Simulation summary

Crystal; Symmetry; Method; Result
zinc-blende GaN; F-43m; DFT (PBE); "unit cell volume 94.14 Å³; number of atoms in the cell 8"
ZrMg2S3O; Cm, monoclinic; optPBE-vdW; unit cell volume (14 atoms) 300.5 Å³
TaN; P63/mmc, hexagonal; DFT (PBE); "unit cell volume 43.62 Å³; number of atoms in the cell 4"
galena (PbS); Fm-3m; revPBE; "unit cell volume 225.5 Å³; number of atoms in the cell 8; volume per atom 28.19 Å³"
CsCl-type InRh; Pm-3m, cubic; DFT-LDA; "unit cell volume 31.48 Å³; number of atoms in the cell 2"
In4AgAu; P4/mmm, tetragonal; DFT (PBEsol); "unit cell volume 140.4 Å³; number of atoms in the cell 6; volume per atom 23.40 Å³"
AlTiN2; I41/amd, tetragonal; PET-OMat-S (machine-learned potential); unit cell volume (16 atoms) 146.0 Å³
W3MoTa2; Cmmm, orthorhombic; MACE-MPA-0 (machine-learned potential); "unit cell volume 200.0 Å³; number of formula units Z 2; volume per atom 16.67 Å³"
Cd3Mg; Pm-3m, cubic; SevenNet-0 (machine-learned potential); "unit cell volume 88.36 Å³; number of formula units Z 1; volume per atom 22.09 Å³"
Tc2Mo2C; R-3m, rhombohedral; r2SCAN meta-GGA; unit cell volume (hexagonal axes, Z = 3) 197.4 Å³
AgNi; P-6m2, hexagonal; PET-OMat-S (machine-learned potential); "unit cell volume 28.51 Å³; number of formula units Z 1"
Fe6MnGe6; P6/mmm, hexagonal; DFT (PBE); unit cell volume (13 atoms) 174.1 Å³
AuLu2CsO4; P-6m2, hexagonal; HSE06 hybrid DFT; "unit cell volume 134.0 Å³; number of formula units Z 1"
LuLi3S3; R-3, rhombohedral; r2SCAN meta-GGA; unit cell volume (hexagonal axes, 42 atoms) 782.0 Å³
TaMgN2; R-3m, rhombohedral; DFT (PBEsol); "unit cell volume (hexagonal axes) 123.4 Å³; number of formula units Z 3; volume per atom 10.28 Å³"
SnCu2Au; P3m1, trigonal; PET-OMat-S (machine-learned potential); "unit cell volume 68.78 Å³; number of formula units Z 1"